| crystal | space group | theory | thermal-conductivity-weighted median phonon mean free path Λ50 at 300 K (Boltzmann transport, r2SCAN with Hubbard U) [nm] | Γ_4ph/Γ_total of heat-carrying phonons at 300 K (r2SCAN+U, BTE) [%] |
|---|---|---|---|---|
| NiAs2O4 | P4_2/mbc | r2SCAN+U | 51.8 | 13.0 |